Simulation summary

Calculations on interstitial Ne in Ir3Si5 (P21/c) with r2SCAN, against HSE06's band edges yield a defect's acceptor level, above the valence-band top of 1.14 eV and a defect's deepest level, from the nearer band edge of 0.36 eV.
Calculations on Y2Ru3Ge (R-3m) with DFT (r2SCAN) yield a states at the Fermi level of 0.71 per eV per atom.
Calculations on beta-V2Cu2O7 (C2/c, #15) with DFT (r2SCAN) yield a mean linear thermal expansion (1300 K) of 3.9 ppm/K.
Calculations on zinc-blende InSb (F-43m) (+1.2% uniaxial strain along [110]) with SCAN yield an energy relative to the unstrained cell of 0.759 meV/atom and a uniaxial stress, positive in tension of 0.746 GPa.
With hybrid DFT (HSE06), we obtain for trigonal Mg2HgP2 (magnesium mercury phosphide) (P3m1, #156) a calculated band gap of 0.83 eV.
With r2SCAN+SOC, we obtain for rhombohedral KTlI2 (potassium thallium iodide) (R3m, #160) a volume of 44.4 Å³/atom.
With a model fitted to full electron-phonon transport (PBEsol, on bands fitted to HSE06's, with spin-orbit coupling), we obtain for CdZnTe2 (I-42d) a peak power factor with holes of 15 μW/(cm K²).
Calculations on Au(SeH)Se (C2/m) with r2SCAN+rVV10 yield an absorption of a small sphere in water (400 to 700 nm) of 11 μm²/μm³ and an absorption of a small sphere in water (700 to 1350 nm) of 1.4 μm²/μm³.
With r2SCAN+rVV10, we obtain for tetragonal Y5AlTe4 (yttrium aluminum telluride) (I4/m, #87) a colour CIELAB (L*) of 65, a colour CIELAB (a*) of -2, a colour CIELAB (b*) of 6 and a colour CIELAB (C*) of 6.
Calculations on tetragonal Sr2IrPt3Ge4 (strontium iridium platinum germanide) (P-4m2, #115) with DFT (r2SCAN) yield a field gradient Vzz (Sr) of 1.80 ×10²¹ V/m², a field gradient's asymmetry (Sr) of 0.34, a quadrupole coupling size (Sr) of 13.3 MHz and a highest NQR line (Sr) of 2.20 MHz.
With DFT (r2SCAN), we obtain for monoclinic Ba-Mg-In compound Ba2MgIn3 (Cm, #8) a colour CIELAB (L*) of 80, a colour CIELAB (a*) of 0.00, a colour CIELAB (b*) of -1 and a colour CIELAB (C*) of 1.
Calculations on Br vacancy hopping in monoclinic Nd3Si2S8Br (C2/c, #15) (ion charge: -1, path: the easiest) with HSE06 on a learned potential's paths yield a migration barrier of 1.56 eV.
With DFT (r2SCAN), we obtain for the (211) surface of tetragonal Cu2ScO4 (copper scandium oxide) (I4_1/a, #88) (top layer Cu, then O, from the bulk band edges) a surface electron affinity of 4.71 eV.
Calculations on double perovskite PtZnLa2O6 with DFT (PBEsol) yield a formation energy of -2.28 eV/atom.
With DFT (r2SCAN), we obtain for monoclinic Mn-Fe compound Mn2Fe (Cm, #8) a states at the Fermi level per eV per atom of its element (Mn 3d) of 0.39 and a states at the Fermi level per eV per atom of its element (Fe 3d) of 0.49.
Calculations on cubic Zn-Al compound Zn12Al17 (I-43m, #217) with DFT (r2SCAN) yield a nearest neighbours (Zn–Zn) of 2.56 Å, a nearest neighbours (Zn–Al) of 2.61 Å and a nearest neighbours (Al–Al) of 2.78 Å.
Calculations on hexagonal Ru2B3 (ruthenium boride) (P6_3/mmc, #194) with DFT (r2SCAN) yield a shear modulus of 190 GPa and a Young's modulus of 475 GPa.
Calculations on tetragonal Sc-Pt-Ag compound Sc4PtAg3 (P4/mmm, #123) with DFT (r2SCAN) yield a bulk modulus of 100 GPa.
With r2SCAN+U, we obtain for monoclinic CrFeCuAgO4 (P2/m, #10) a density of 6.10 g/cm³ and an energy above competing phases of 46 meV/atom.
With DFT (r2SCAN), we obtain for hexagonal Hf6Ga2As (hafnium gallium arsenide) (P-62m, #189) a formation energy of -0.62 eV/atom.
With r2SCAN with HSE06 band edges, we obtain for a Rh-on-Na antisite in O3-RhNaO2 (at the defect's most favorable μ limit) (remark: further charges may be stable) a formation energy with Fermi level in mid gap of 2.35 eV.
With LAK, we obtain for In2GeS4 (I-4m2) (at 8 GPa) a density of states within about 0.2 eV of the Fermi level of 0.115 states/eV per atom.
Calculations on cubic Ti-Nb-V compound TiNbV4 (F-43m, #216) with hybrid DFT (HSE06) yield a calculated band gap of 0.00 eV.
With DFT (r2SCAN), we obtain for tetragonal Sc-Co-Ni-Ga compound Sc2CoNiGa10 (P4/mmm, #123) an interband ε2 (0.5 eV) of 41, an interband ε2 (0.75 eV) of 27, an interband ε2 (1 eV) of 29, an interband ε2 (1.25 eV) of 29, an interband ε2 (1.5 eV) of 25 and an interband ε2 (2 eV) of 29.